First-principles data

Ca4NF5 [Immm], at 300 K
functional: r2SCAN meta-GGA
frequency ω at which the normalized cumulative κL reaches 50%: 97 cm-1
frequency ω at which the normalized cumulative κL reaches 90%: 267 cm-1

Bi14O16(SeO4)5 [C2, No. 5], positive charge carriers (holes)
functional: HSE06 hybrid DFT
remark: The holes are so heavy that they may hop rather than move in bands, which the calculation assumes
maximum S²σ/τ at 300 K: 4.4 ×10¹⁰ W/(m K² s)
maximum S²σ/τ at 600 K: 5.0 ×10¹⁰ W/(m K² s)
maximum S²σ/τ at 900 K: 5.6 ×10¹⁰ W/(m K² s)

KYHP3O10 [P-1], holes
functional: HSE06 + spin-orbit coupling
remark: The holes are so heavy that they may hop rather than move in bands, which the calculation assumes
maximum S²σ/τ at 300 K: 4.7 ×10¹⁰ W/(m K² s)
maximum S²σ/τ at 600 K: 4.9 ×10¹⁰ W/(m K² s)
maximum S²σ/τ at 900 K: 4.6 ×10¹⁰ W/(m K² s)

Sr3PdPt6B2 [R-3m]
functional: r2SCAN meta-GGA
unscreened plasma frequency: 2.90 eV
root mean square (RMS) electron velocity on the Fermi surface: 5.56 ×10⁵ m/s
ρ0 × λ: 34.0 ×10⁻¹⁶ Ω m²
ωp,min: 2.42 eV
plasma frequency along the direction where it is highest: 3.66 eV
ρ × λ (best axis): 22.9 ×10⁻¹⁶ Ω m²

BiAuTe2 [R-3m, No. 166]
functional: DFT (PBEsol)
K0: 34 GPa

LaVI5O16 [P2_1/c, No. 14]
functional: HSE06 hybrid DFT
heat of formation: -0.92 eV atom⁻¹

AgCuCdSnSe4 [I-4, No. 82]
functional: DFT (PBEsol)
K0: 58 GPa

C9H14Cl2OTi [P21]
functional: r²SCAN+rVV10 shifted to the HSE06 gap
refractive index in the long-wavelength limit: 1.77
electronic dielectric constant: 3.13
refractive index n (λ = 589 nm): 1.81
static electronic birefringence: 0.036
589 nm birefringence: 0.041
Abbe no.: 27

calcium molybdate [I4_1/amd, No. 141]
functional: r2SCAN meta-GGA
average phonon frequency of the Ca atoms: 203 cm-1
average phonon frequency of the Mo atoms: 298 cm-1
average phonon frequency of the O atoms: 424 cm-1

ordered Mg0.25Cd0.75S0.5Te0.5 [Pm, No. 6], lattice parameters set to MgZn3S2Te2 values
functional: PET-OMAD-S (machine-learned potential)
remark: without LO-TO splitting
top zone-centre optical mode: 419 cm-1

YAu3Al2 [Cmmm, No. 65]
functional: r2SCAN meta-GGA
width of the energy range where the principal components of Re ε differ in sign: 0.00 eV
⟨ε2^inter⟩ (800–2500 nm): 26

Mn2VTe4 [C2/m]
functional: r2SCAN meta-GGA
ρλ figure of merit along the worst transport axis: 59.6 ×10⁻¹⁶ Ω m²
charge-current spin polarization Pj: 93 %

Sr8Ag [I4/mmm, No. 139]
functional: r2SCAN meta-GGA
spectral reflectance R(λ) at 450 nm: 55 %
spectral reflectance R(λ) at 550 nm: 69 %
spectral reflectance R(λ) at 633 nm: 72 %
spectral reflectance R(λ) at 650 nm: 72 %

P-3m1 SrMg2N2(10-11) on F-43m BeSe(110)
functional: r²SCAN+rVV10 with HSE06 band edges
hole barrier from SrMg2N2 into BeSe: 1.27 eV
electron barrier from BeSe into SrMg2N2: 0.877 eV

RhCuAl6 [Fm-3m, No. 225]
functional: PET-OMAD-S (machine-learned potential)
Voigt–Reuss–Hill shear modulus: 29.33 GPa
Hill-averaged Young's modulus: 81.67 GPa
c11: 183.3 GPa
c12: 97.50 GPa
c44: 22.64 GPa
νH: 0.392

Tl2CrZr2S6 [C2/m, No. 12]
functional: r2SCAN meta-GGA
conduction-band effective mass at 5° from the a axis: 0.69 m_e
electron effective mass along b: 1.3 m_e
electron effective mass in a direction tilted 5 degrees from the perpendicular to the ab plane: 3.8 m_e